DFT results

PtMgBa3O6 (space group R-3c, #167) (300 K) was studied in r²SCAN, where its 50% quantile of the κL-weighted phonon frequency distribution equals 55 1/cm and its 90% quantile of the κL-weighted phonon frequency distribution equals 161 1/cm. Within r2SCAN+rVV10, Sr3Se2S (space group P-3m1, #164) is found to have a number of 4p electrons per selenium atom in filled states of 5.5, an occupied Se 4p band center relative to the valence band maximum of -1.12 eV, a number of 3p electrons per sulfur atom in filled states of 5.5 and an occupied S 3p band center relative to the valence band maximum of -1.42 eV. CaFe2O4-type Ho2BaO4 (600 K) was studied in r²SCAN, where its cubic-to-harmonic force ratio in percent at classical thermal displacements equals 22, its percentage contribution of four-phonon processes to the scattering of heat-carrying phonons equals 9 and its off-diagonal contribution to lattice thermal conductivity in percent equals 17. Within HSE06+SOC, electrons in aluminum vanadate (AlVO4) (space group P-1, #2) (remark: The electrons are so heavy that they may hop rather than move in bands, which the calculation assumes) is found to have a Seebeck coefficient α for a doping density of 1e+18/cm³ at 600 K of -851 uV/K, a Seebeck coefficient α for a doping density of 1e+19/cm³ at 600 K of -653 uV/K, a Seebeck coefficient α for a doping density of 1e+20/cm³ at 600 K of -454 uV/K and a Seebeck coefficient α for a doping density of 1e+21/cm³ at 600 K of -256 uV/K. Interstitial O in Mg2TiO4 (space group P4122) (in the growth that favours it most) was studied in r2SCAN with HSE06 band edges (remark: further charges may be stable), where its ΔEf(q = +1) with the Fermi energy at the VBM equals 1.40 eV, its ΔEf(q = 0) with the Fermi energy at the VBM equals 2.76 eV, its ΔEf(q = -1) with the Fermi energy at the VBM equals 6.41 eV and its ΔEf(q = -2) with the Fermi energy at the VBM equals 9.91 eV. Within r²SCAN, CdTi2C MAX phase is found to have a bare Drude plasma energy of 4.18 eV, a minimum principal-axis bare plasma energy ħω_p,min of 2.00 eV, a lowest volume plasmon energy Ep of 12.45 eV, a solar-weighted absorptance of an optically thick sample of 48 %, a luminous transmittance of a 10 nm thick film of 34 % and a width of the hyperbolic region of 0.00 eV. OsMn3Y2Si4 (space group P-4m2, #115) was studied in PET-OMat-S (machine-learned potential), where its formation energy per atom equals -0.7 eV per atom. Holes in InRbTe2 (space group I4/mcm, #140) was studied in r2SCAN+SOC, where its Seebeck coefficient α for a doping density of 1e+18/cm³ at 900 K equals 680 uV/K, its Seebeck coefficient α for a doping density of 1e+19/cm³ at 900 K equals 489 uV/K, its Seebeck coefficient α for a doping density of 1e+20/cm³ at 900 K equals 296 uV/K and its Seebeck coefficient α for a doping density of 1e+21/cm³ at 900 K equals 118 uV/K. SiLaMgOx glass (Si:La:Mg = 54:39:7) was studied in r2SCAN+rVV10 (remark: a learned potential made the glass), where its density equals 4.308 g/cc, its E-modulus equals 77.778 GPa, its average cation coordination equals 5.384, its avg. bond length equals 2.129 Å and its formation energy per atom equals -3.331 eV per atom. Within r²SCAN, a (103) slab of Pd2LaSb2 (space group P4/nmm, #129) is found to have an E_vac − EF of 4.1 eV. Within r²SCAN, ZrSc2CaO6 (space group R3, #146) is found to have a lowest optical phonon frequency at Γ (imaginary shown as negative) of 176.1 1/cm, a direction-averaged optical dielectric constant of 4.173, a long-wavelength index of refraction (isotropic average) of 2.043 and a linear birefringence (e-ray index minus o-ray index) of -0.067. FeBa3NaO6 (space group R-3c, #167) was studied in r2SCAN+U, where its electron DOS mass mde equals 21 m0, its conduction-band effective DOS at 300 K equals 2.3e+21 cm^-3, its energy of the next same-spin conduction band above the lowest conduction band equals 0.00 eV, its effective mass of a hole (m*h) equals 5.0 m0, its valence band DOS mass equals 12 m0 and its 300 K effective density of valence-band states NV equals 1e+21 cm^-3. Within r2SCAN+rVV10 with HSE06 band edges, a film of SiSe2(110) on Cu2CdSnS4(001) is found to have a VBO (SiSe2 relative to Cu2CdSnS4) of -1.38 eV and a CBO (SiSe2 relative to Cu2CdSnS4) of 0.20 eV. Holes in Au2ZnO4 (space group I41/a, #88) was studied in HSE06+SOC, where its Seebeck coefficient α for a doping density of 1e+18/cm³ at 600 K equals 764 uV/K, its Seebeck coefficient α for a doping density of 1e+19/cm³ at 600 K equals 566 uV/K, its Seebeck coefficient α for a doping density of 1e+20/cm³ at 600 K equals 367 uV/K and its Seebeck coefficient α for a doping density of 1e+21/cm³ at 600 K equals 169 uV/K. The neutral Al vacancy (V_{Al}) in Al5Co6Ge (space group Cmmm, #65) (Wyck. 2b, frac. coords. 0.5 0 0, Al-rich environment) was studied in r²SCAN (remark: ends as Co on Al's site beside a vacancy of Co), where its E_form equals 2.6 eV. monolayer α-In2Se3 (tetrahedral In down) on a VS2 electrode was studied in r2SCAN+rVV10, where its unrelaxed work of separation W_sep equals 0.260 J/m2, its interlayer spacing at the contact equals 3.33 Å, its contact work function equals 5.68 eV and its E_vac(with sheet) − E_vac(without sheet) equals 0.941 eV. A random alloy of MgSe1−xSx (x = 0.111) (space group F-43m, #216) was studied in HSE06, where its calculated band gap with SOC equals 3.60 eV and its calculated band gap bowing parameter equals 0.60 eV. GaZr2Sc (space group P4/mmm, #123) was studied in r²SCAN, where its logarithmic volume derivative of the magnetic moment equals 9.54 and its K equals 87.4 GPa. The 119Sn Mössbauer spectrum of Mg6AuSn2 (space group Immm) was studied in r²SCAN, where its tin isomer shift referenced to SnO2 or CaSnO3 equals 1.90 mm/s, its quadrupolar splitting for Sn equals 0.54 mm/s, its electric field gradient (EFG) Vzz at tin nuclei equals -5.95 ×10²¹ V/m² and its EFG asymmetry (Sn) equals 0.75. CsLiHgF6 (space group P312) was studied in LDA, where its calculated Eg equals 0.0 eV. Within Meep, on r2SCAN, CdCuPd2 (space group I4/mmm, #139) is found to have a wire-grid polarizer extinction ratio at 248 nm of 18.4 dB and a pass-axis transmittance of the wire grid at 248 nm of 42 %. NbCsSBr4 (space group C2, #5) was studied in r2SCAN+rVV10, where its shear modulus G equals 8.3 GPa, its E-modulus equals 20.8 GPa, its Poisson's ratio σ equals 0.25, its density equals 4.25 g/cc, its K equals 13.3 GPa and its elastic anisotropy (universal index) equals 1.4. Within r²SCAN, RhHf6Se2 (space group P-62m, #189) (remark: metallic, and in good metals electrons carry most of the heat) is found to have a Pugh's ratio B/G of 2.07, a P-wave velocity VP of 4.24 km/s, a transverse wave speed cT of 2.30 km/s, an average speed of sound of 2.56 km/s, a Debye temperature θD of 285 K and a minimal lattice thermal conductivity (k_min) of 0.68 W m⁻¹ K⁻¹. Within r²SCAN, Mg2TeSe5 (space group C2/c, #15) is found to have a density of states within about 0.4 eV of the Fermi energy of 0.182 states/eV per atom. Within r2SCAN+rVV10, Hg2AgCs3Cl8 (space group P-3m1, #164) is found to have a formation energy per atom of -1.5 eV per atom. RhAg2TlBr6 (space group R-3, #148) was studied in r2SCAN+rVV10, where its mean Bader basin volume V_Bader of Tl equals 31.2 Å³, its mean Bader basin volume V_Bader of Ag equals 19.4 Å³, its mean Bader basin volume V_Bader of Rh equals 14.5 Å³ and its mean Bader basin volume V_Bader of Br equals 32.7 Å³. IrNi2MgO6 (space group R3, #146) (600 K) was studied in r2SCAN+U, where its 50% quantile of the κL-weighted phonon frequency distribution equals 69 1/cm and its 90% quantile of the κL-weighted phonon frequency distribution equals 131 1/cm. sodium orthoplumbate (Na4PbO4) (space group P-1, #2) was studied in r²SCAN, where its incompressibility equals 50 GPa. NbCrSe4S (space group P21/m, #11) was studied in r2SCAN+rVV10, where its PDOS(EF) of chromium 3d orbitals per eV per atom of Cr equals 0.22, its PDOS(EF) of niobium 4d orbitals per eV per atom of Nb equals 0.50, its PDOS(EF) of selenium 4p orbitals per eV per atom of Se equals 0.23 and its PDOS(EF) of sulfur 3p orbitals per eV per atom of S equals 0.076. Holes in weberite-type TaLa3O7 was studied in r2SCAN+SOC, where its maximum power factor divided by relaxation time at 300 K equals 9.7 ×10¹⁰ W/(m K² s), its maximum power factor divided by relaxation time at 600 K equals 16 ×10¹⁰ W/(m K² s) and its maximum power factor divided by relaxation time at 900 K equals 17 ×10¹⁰ W/(m K² s). Within LDA, Ir substituting for Mg in LiNbO3-type MgTiO3 (space group R3c) (1 in 8) (remark: doubtful) is found to have a cell spin magnetic moment of 0.494 μ_B and a maximum atom-resolved spin moment of 0.061 μ_B. cesium molybdenyl iodate (CsMoO3(IO3)) (space group Pna21, #33) was studied in r²SCAN, where its elastic constant C44 equals 21.9 GPa, its elastic constant C55 equals 18.1 GPa and its elastic constant C66 equals 13.3 GPa.